HfNiCuAl (F-43m)
functional: SCAN
volume: 13.9 A^3/atom

NiV2S6 (C2/m)
functional: r2SCAN+rVV10
energy of exfoliation: 24.2 meV/Å^2
exfoliation energy E_exf: 71 meV/atom
monolayer DOS at EF: 0.22 per eV per atom
monolayer band overlap: 0.62 eV
work function of the layer: 5.82 eV

ordered inverse spinel O4SnZn2 (P4_122), Zn vacancy, Wyckoff site 4a, x = 0, y = 0.22, z = 0
functional: HSE06
0–0 transition energy for electron capture starting from charge state -1: 2.09 eV
reorganisation energy λ for electron capture by a centre of charge -1: 1.16 eV
⟨ħω⟩ (e⁻ capture, initial q = -1): 48 meV
lower bound to the Huang-Rhys S factor for electron capture at a centre in charge state -1: 24.3
classical electron capture barrier for charge state -1: 0.18 eV
PL peak position for radiative electron capture by the -1 charge state: 0.93 eV

HoSe2Tl (R-3m)
functional: r2SCAN+rVV10
volume: 28.1 A^3/atom